Calculations on orthorhombic HGaO2 (Cmc21) with r2SCAN+rVV10 yield a cell volume V of 139.6 Å³ and a number of atoms in the cell of 16.

Calculations on tetragonal BaPdAgBi2 (P4/nmm) with PBEsol yield a cell volume V (10 atoms) of 267.7 Å³.

With vdW-DF2, we obtain for rhombohedral SbB2N3 (R-3c) (remark: doubtful: it relaxed to a cell whose proportions differ from the given one's by over 8%) a cell volume V (hexagonal axes) of 474.0 Å³ and a number of formula units Z of 6.

Calculations on tetragonal AuPt2Zn (I-4m2) with HSE06 yield a cell volume V (8 atoms) of 123.9 Å³.

Calculations on 3C-SiC (F-43m) with LDA yield a cell volume V of 81.62 Å³ and a number of formula units Z of 4.

With LAK, we obtain for LaCoGe3 (I4mm) a cell volume V (10 atoms) of 193.1 Å³ and a volume per atom of 19.31 Å³.

With SCAN, we obtain for hexagonal Ti2AlN (P63/mmc) a cell volume V (8 atoms) of 104.0 Å³.

Calculations on monoclinic ZnNi4O5 (C2/m) with r2SCAN yield a cell volume V of 183.2 Å³, a number of atoms in the cell of 20 and a volume per atom of 9.160 Å³.

Calculations on tetragonal Zr2AgCd (P4/mmm) with SOGGA yield a cell volume V (Z = 1) of 78.51 Å³ and a volume per atom of 19.63 Å³.

Calculations on AuSeO4 (I-4) with MACE-MPA-0 (machine-learned potential) yield a cell volume V (Z = 2) of 192.9 Å³.

With AM05, we obtain for monoclinic Ti3Mo3Si5 (Cm) a cell volume V of 326.4 Å³ and a number of formula units Z of 2.

Calculations on orthorhombic Cu2GaBSe4 (Ama2) with PBEsol yield a cell volume V of 613.4 Å³ and a number of formula units Z of 4.